* H<sub>4</sub>PbNCl<sub>3</sub> in No. 146: DFT-PBEsol formation enthalpy -0.9 eV per atom
* Ti<sub>4</sub>BN<sub>3</sub> in No. 221: hybrid DFT (HSE06) (remark: doubtful: it includes the strain energy of another functional's geometry) formation enthalpy -1.6 eV per atom
* FePd<sub>2</sub>Pt<sub>9</sub> in No. 123: DFT (r2SCAN) formation enthalpy -0.1 eV per atom
* RbNbO(P2O7) in P21/c: DFT (r2SCAN) formation enthalpy -2.6 eV per atom
* In2Ge2Te5 in P21/m: r2SCAN+rVV10 formation enthalpy -0.2 eV per atom
* CuCo(SO<sub>4</sub>)<sub>2</sub> in No. 14: r2SCAN+U formation enthalpy -1.4 eV per atom
* HfPd<sub>5</sub>Zn in No. 123: DFT-PBEsol formation enthalpy -0.6 eV per atom
* RaGd2CoO5 in Immm: r2SCAN+U formation enthalpy -3.0 eV per atom
* Hf<sub>3</sub>MoAs<sub>6</sub> in No. 26: r2SCAN+rVV10 formation enthalpy -0.8 eV per atom
* Hf<sub>2</sub>ZrCoCu<sub>2</sub>Al<sub>3</sub> in No. 38: DFT-PBEsol formation enthalpy -0.5 eV per atom
* Au2GeSTe2 in P3m1: DFT-PBEsol formation enthalpy 0.0 eV per atom
* HfVZn<sub>4</sub> in No. 216: DFT (r2SCAN) formation enthalpy -0.2 eV per atom